Crystal; Space group; Theory; Result
Sb2Te3; C2/c; PET-OMAD-S (machine-learned potential); "unit cell volume 617.6 Å³; number of formula units Z 4"
GaAlO₃; R3m; HSE06; "unit cell volume (hexagonal axes, 15 atoms) 142.2 Å³; volume per atom 9.480 Å³"
delafossite LuAgO₂; -; r2SCAN+rVV10; "unit cell volume (hexagonal axes, Z = 3) 184.9 Å³; volume per atom 15.41 Å³"
Sc3PbC; Pm-3m; r2SCAN; "unit cell volume 93.95 Å³; number of formula units Z 1; volume per atom 18.79 Å³"
PdAuSn₄; P4/mmm; HISS+SOC; "unit cell volume (Z = 1) 141.6 Å³; volume per atom 23.60 Å³"
CdZn₃Te₄; P3m1; Stillinger-Weber (force field); "unit cell volume 237.5 Å³; number of formula units Z 1; volume per atom 29.69 Å³"
BaS₃; Aea2; PBEsol+D3(BJ); "unit cell volume 413.7 Å³; number of formula units Z 4; volume per atom 25.85 Å³"
lonsdaleite Ge; -; PBE; "unit cell volume 96.16 Å³; number of atoms in the cell 4; volume per atom 24.04 Å³"